First-principles data

AM05 gives antiperovskite Lu3AlC in Pm-3m a volume of the conventional unit cell (5 atoms) of 103.0 Å³ and a volume per atom of 20.60 Å³. PBEsol predicts that Zn2SSe in P3m1 has a unit cell volume of 83.23 Å³ and a number of formula units Z of 1. vdW-DF3-opt2 predicts that C₁₈H₁₀Te₄ in P1̄ has a unit cell volume (Z = 1) of 403.0 Å³ and a volume per atom of 12.59 Å³. SevenNet-0 (machine-learned potential) gives Ce₂U₂B₃C₅ in Pmm2 a conventional cell volume (Z = 1) of 146.4 Å³. PBEsol predicts that zinc-blende nickel(II) oxide in F4̄3m has a cell volume V of 85.18 Å³, a number of formula units Z of 4 and a volume per atom of 10.65 Å³. PBEsol gives WC (tungsten carbide) in Cmcm a cell volume of 87.72 Å³ and a number of atoms in the cell of 8. PBEsol gives BaSrZr₂O₆ in P6̄m2 a cell volume of 160.1 Å³ and a number of formula units Z of 1. rev-vdW-DF2 gives KInSe₂ in C2/c a unit cell volume of 2042 Å³, a number of atoms in the cell of 64 and a volume per atom of 31.90 Å³. PBE predicts that Na₄AgCl₅ in Immm has a unit cell volume (Z = 2) of 455.1 Å³ and a volume per atom of 22.76 Å³. vdW-DF-cx gives RbCN in Pmmn a unit cell volume of 154.8 Å³, a number of formula units Z of 2 and a volume per atom of 25.81 Å³. PBEsol predicts that NiCuAl₂ in P4/mmm has a volume of the unit cell (4 atoms) of 49.06 Å³. r²SCAN+rVV10 gives LiSH (lithium hydrosulfide) in Pcca a cell volume V of 369.6 Å³ and a number of formula units Z of 8. LDA predicts that Cu₇Zn₉ in Pm3̄m has a cell volume (16 atoms) of 191.5 Å³ and a volume per atom of 11.97 Å³. PET-OMAD-S (machine-learned potential) gives ZrMoN2 in R-3m a cell volume V (hexagonal axes, 12 atoms) of 128.5 Å³. r2SCAN gives ZnIn₂GeN₄ in Pc a cell volume V (Z = 2) of 213.1 Å³ and a volume per atom of 13.32 Å³. vdW-DF-C09 gives NiAs-type magnesium oxide in P6₃/mmc a conventional cell volume of 38.73 Å³ and a number of formula units Z of 2. OFR2 gives Ta₂BeCo₃ in R3̄m a conventional cell volume (hexagonal axes, Z = 3) of 213.7 Å³. r2SCAN predicts that Hf₂TiO₆ in I4₁/a has a conventional cell volume of 776.9 Å³ and a number of atoms in the cell of 72. optB88-vdW predicts that TiWVC₃ in P3m1 has a conventional cell volume (6 atoms) of 59.49 Å³. SevenNet-0 (machine-learned potential) gives Sr₄Ti₄O₁₁ in Pmm2 a unit-cell volume of 246.5 Å³ and a number of atoms in the cell of 19. PET-OMat-S (machine-learned potential) predicts that WAl in P1̄ has a cell volume (2 atoms) of 30.91 Å³. r²SCAN+U predicts that Sr6LaCuNi4Te4O24 in P-1 has a volume of the unit cell of 1005 Å³, a number of atoms in the cell of 80 and a volume per atom of 12.56 Å³. MACE-MPA-0 (machine-learned potential) gives LaYV₂O₈ in I4̄m2 a cell volume of 354.4 Å³ and a number of atoms in the cell of 24. HSE06 gives alpha-lithium gallate in R3̄m a cell volume V (hexagonal axes) of 105.5 Å³ and a number of formula units Z of 3. PET-OMAD-S+D3(BJ) (machine-learned potential) predicts that BiTaC₂ in P6₃mc (remark: doubtful: it relaxed to a cell whose proportions differ from the given one's by over 8%) has a volume of the conventional unit cell of 138.3 Å³, a number of formula units Z of 2 and a volume per atom of 17.29 Å³. r2SCAN gives In3Al2Sb5 in Imm2 a cell volume V of 654.6 Å³ and a number of atoms in the cell of 20. r2SCAN predicts that Nb2V5Cu3 in P4/nmm has a unit cell volume of 278.8 Å³ and a number of atoms in the cell of 20. r²SCAN+D3(BJ) gives Ga₃SbAs₂ in P3m1 a volume of the unit cell of 146.6 Å³ and a number of atoms in the cell of 6. r²SCAN+rVV10 gives C₂₄H₂₈LiN₈PrS₄ in I4̄ a unit cell volume of 1445 Å³ and a number of atoms in the cell of 132. r²SCAN+U gives AgCoF₅ in C2/m a volume of the unit cell (14 atoms) of 198.5 Å³. HSE06 predicts that KInAu₂I₄ in I222 has a unit-cell volume (16 atoms) of 662.0 Å³ and a volume per atom of 41.37 Å³. rVV10 predicts that SnGeSeS in Pm has a unit cell volume of 204.7 Å³ and a number of atoms in the cell of 8.